Simulation summary

compound  space group  case  method  result
Mg2TiNi2  I4mm  -  GGA-PBEsol  density 4.64 g/cm³; states at Fermi level 0.71 per eV per atom
Cu3NbSe2S2  Cmm2  -  PBEsol, on the structure from r2SCAN+rVV10  electronic permittivity in PBEsol 7.35
MnHfF8  C2/c  -  HSE  calculated least direct gap 4.71 eV
PbAcO2Cl  Cmcm  -  r2SCAN, of the electrons alone, at long wavelengths  refractive index 2.095; birefringence 0.058
Tb4Sb3  I-43d  -  r²SCAN  density 8.50 g/cm³; energy above competing phases 38 meV/atom; states at Fermi level 0.98 per eV per atom
ErMgGa3  Imma  -  PBEsol, quasi-harmonic to first order  mean linear thermal expansion at 300 K by PBEsol 18.5 10⁻⁶/K; mean Grüneisen parameter at 300 K by PBEsol 1.83; thermal pressure coefficient at 300 K by PBEsol 3.92 MPa/K
Ag5(PO4)Te  P4/nmm  -  HSE  energy of formation -0.94 eV per atom
zinc-blende cadmium telluride  F-43m  [111] axis strained by -3%, remaining dimensions unchanged  Stillinger-Weber (force field)  energy relative to the unstrained cell 5.115 meV/atom; uniaxial stress, positive in tension -1.604 GPa